{"formula": "hexagonal Hf3Rh3Si2Ge", "sg": "P-6", "xc": "MACE-MPA-0 (machine-learned potential)", "shear modulus (Hill average) [GPa]": 83.02, "Young's modulus (Hill average) [GPa]": 217.3, "highest zone-centre vibration of the computed cell [cm⁻¹]": 335.0, "Poisson's ratio (Hill average)": 0.309, "longitudinal speed of sound in a polycrystal [km/s]": 5.195, "transverse speed of sound in a polycrystal [km/s]": 2.732}
{"formula": "Zn3In2O6", "sg": "R3m", "xc": "PBE", "volume [Å³/atom]": 13.2}
{"formula": "tetragonal Cs3MnF6", "sg": "I4/mmm", "xc": "r2SCAN+U", "density [g/cm³]": 4.44, "energy above competing phases [meV/atom]": 16}
{"formula": "BiCdO2Cl", "sg": "Cmcm", "xc": "r2SCAN+rVV10", "density-of-states mass of the electrons [mₑ]": 0.52, "electron mass in the lightest direction [mₑ]": 0.40, "electron mass in the heaviest direction [mₑ]": 0.79, "electrons' distance to the next band at their edge [eV]": 1.12, "density-of-states mass of the holes [mₑ]": 4.18, "hole mass in the lightest direction [mₑ]": 0.61}
{"formula": "defect chalcopyrite HgGa2S4", "sg": "I-4", "xc": "PBEsol", "mean electron mass [m_e]": 0.18}
{"formula": "rhombohedral Li2ThTe3", "sg": "R-3", "case": "H_i", "xc": "the study of a defect in HSE06 (on r2SCAN+rVV10's structures)", "defect's donor level by HSE06, below the conduction-band bottom [eV]": 1.13, "defect's acceptor level by HSE06, above the valence-band top [eV]": 0.83, "defect's deepest level by HSE06, from the nearer band edge [eV]": 0.83}
{"formula": "monoclinic SbIO2F4", "sg": "C2", "case": "element: I", "xc": "PET-MAD, harmonic (on a structure that the potential relaxed and DFT didn't)", "lowest optical phonon at Γ (negative if imaginary) by a learned potential [cm⁻¹]": 29, "highest phonon at Γ without the LO shift by a learned potential [cm⁻¹]": 749, "lowest phonon among the waves that double the cell (negative if imaginary) by a learned potential [cm⁻¹]": 19, "most imaginary phonon (negative, or 0 if there is none) by a learned potential [cm⁻¹]": -18, "top of the phonon spectrum by a learned potential [cm⁻¹]": 754}
{"formula": "hexagonal BaZnP", "sg": "P63/mmc", "xc": "PBE", "energy of formation [eV/atom]": -0.71}
{"formula": "tetragonal PdGa5", "sg": "I4/mcm", "xc": "r2SCAN", "density [g/cm³]": 7.36, "energy above competing phases [meV/atom]": 12, "cohesive energy [eV/atom]": 3.27, "states at Fermi level [per eV per atom]": 0.20}
{"formula": "hexagonal ordered LaBr1.5Cl1.5", "sg": "P-6", "xc": "r2SCAN+D3", "net moment [μB/atom]": 0.00}
{"formula": "Na3Cr4O8", "sg": "R-3m", "xc": "r2SCAN", "net moment [μB/atom]": 0.73}
{"formula": "1T-NbS2", "experiment": "NbS2 (phase not stated): formation enthalpy = -356 kJ/mol, or -1.23 eV/atom (298.15 K)", "xc": "optB88-vdW", "remark": "doubtful: it includes the strain energy of another functional's geometry", "energy of formation [eV/atom]": -1.22}
{"formula": "alpha-Li2Te2O5", "xc": "r2SCAN+rVV10", "highest vibration at Γ, without the longitudinal shift [cm⁻¹]": 787, "strongest Raman line between 120 and 400 cm⁻¹ [cm⁻¹]": 335, "scattering efficiency of the strongest Raman line between 120 and 400 cm⁻¹ [10⁻⁹ per cm and steradian]": 101.7, "scattering efficiency of all the Raman lines between 120 and 400 cm⁻¹, longitudinal ones aside [10⁻⁹ per cm and steradian]": 454.9, "share of the strongest Raman line between 120 and 400 cm⁻¹ in the spectrum's area [%]": 8}
{"formula": "cubic perovskite CsCaBr3", "xc": "PBE", "energy of formation [eV/atom]": -2.00}
{"formula": "NaInSe2", "sg": "R-3m", "case": "at 2 GPa", "xc": "LDA", "calculated band gap [eV]": 0.95}
{"formula": "Cs8Fe2O3Se4", "sg": "P-3m1", "xc": "r2SCAN+rVV10", "largest atomic moment [μB]": 3.40, "magnetisation [T]": 0.00, "lead of parallel spins over the best other order [meV per magnetic atom]": -436}
{"formula": "rhombohedral AlSiTe", "sg": "R-3m", "xc": "r2SCAN+rVV10", "volume [Å³/atom]": 27.1}
{"formula": "rhombohedral SbTe3", "sg": "R-3m", "xc": "r2SCAN+rVV10", "density [g/cm³]": 6.31, "energy above competing phases [meV/atom]": 24, "cohesive energy [eV/atom]": 2.61}
{"formula": "tetragonal YB2C", "sg": "P42/mbc", "xc": "r2SCAN+rVV10", "share of sunlight that a flat surface absorbs [%]": 53, "plasmonic quality −ε1/ε2 at 633 nm": 0.00, "reflectance at 633 nm [%]": 39, "transmittance of daylight through a film 10 nm thick [%]": 52, "contrast of the reflectance between polarisations at 633 nm [points]": 11, "ratio of the second-greatest to the greatest of the three principal plasma energies": 0.67}
{"formula": "hexagonal ScAlCO", "sg": "P63mc", "case": "gap: HSE06, wavelength: 589, thickness: 500", "xc": "r2SCAN+rVV10 with independent particles and HSE06's gap, where absorption reaches 1 per μm", "remark": "by direct transitions alone, 1.31 eV above the indirect gap", "photon energy at which absorption reaches 1 per μm [eV]": 3.49}
{"formula": "HfSiO4", "sg": "I41/amd", "experiment": "density = 7 g/cm³ (hafnon, zircon type)", "xc": "r2SCAN", "density [g/cm³]": 6.95, "energy above competing phases [meV/atom]": -40, "cohesive energy [eV/atom]": 7.18}
{"formula": "orthorhombic CsPb2Nb3O10", "sg": "Pmc21", "xc": "r2SCAN", "energy of formation [eV/atom]": -2.50}
{"formula": "tetragonal Zr4RhCu", "sg": "P4/mmm", "xc": "r2SCAN", "density [g/cm³]": 7.58, "energy above competing phases [meV/atom]": 25, "cohesive energy [eV/atom]": 5.70, "states at Fermi level [per eV per atom]": 0.61}
{"formula": "monoclinic Cu3Sc2AlO6", "sg": "C2/m", "xc": "PBE0", "calculated band gap [eV]": 4.38}